According to r2SCAN meta-GGA, W3PtC2 (space group P-6m2) has a net moment of 0.00 μB per formula unit.
According to r2SCAN meta-GGA, NdGaSi (space group I41md) (remark: 4f moments left out) has a magnetic moment of 0.00 μB per formula unit.
According to HSE06 hybrid DFT, Hg₃Re₂O₈S₂ (space group I2₁3) has a total spin moment of 0.00 μB per formula unit.
According to r2SCAN meta-GGA, Ba₂Ca₃O₅ (space group P3) has a net magnetic moment of 0.00 μB/formula unit.